Calculated properties

We ran DFT-r2SCAN on a Sc5Te3(10-11) slab (space group P63/mcm) and found that its surface energy per unit area is 0.77 J/m^2.

We ran DFT-PBEsol on a Zr2NiAl3(12-32) slab (space group R-3m) (spin-paired calculation) and found that its surface energy per unit area is 2.08 J/m^2.

We ran r2SCAN+U on a double perovskite Sr2NiWO6(101) slab (space group I4/m) (outermost layer half a layer of Ni, subsurface O) and found that its surface energy per unit area is 1.22 J/m^2.

We ran DFT-r2SCAN on a Li3Zr3Se4S2(001) slab (space group Fddd) and found that its surface energy per unit area is 0.37 J/m^2.

When the (001) surface of Cs3Ca2F7 (space group I4/mmm) is calculated with r2SCAN+rVV10, the surface energy per unit area is 0.23 J/m^2.

We ran DFT-r2SCAN on the (01-11) surface of NaAgF2 (space group P3m1) (remark: may be polar) and found that its surface energy per unit area is 0.38 J/m^2.

We ran vdW-DF-cx on a LaAgF4(101) slab (space group P4/mmm) (film 6.6 angstroms in thickness) (remark: doubtful: it includes the strain energy of another functional's geometry) and found that its surface energy per unit area is 0.51 J/m^2.

When a Hg2Cd3SeS4(100) slab (space group I-4m2) (outermost layer Hg2Cd3SeS4, subsurface Hg2Cd3SeS4) is calculated with r2SCAN+rVV10, the surface energy per unit area is 0.47 J/m^2.

We ran DFT-r2SCAN on the (100) surface of Th4ScCoPd14 (space group C2/m) and found that its surface energy per unit area is 1.48 J/m^2.

We ran r2SCAN+rVV10 on a Cd2ZnSe3(010) slab (space group Imm2) (outermost layer CdSe, subsurface ZnSe) and found that its surface energy per unit area is 0.49 J/m^2.

We ran SevenNet-l3i5 (machine-learned potential) on a Mg2AuAg(110) slab (space group Fm-3m) (film 4.6 angstroms in thickness) and found that its surface energy per unit area is 0.67 J/m^2.

We ran DFT-HSE06 on the (100) surface of Rh2Ge (space group Pnma) (8.1 Å film) (remark: doubtful: it includes the strain energy of another functional's geometry) and found that its surface energy per unit area is 1.93 J/m^2.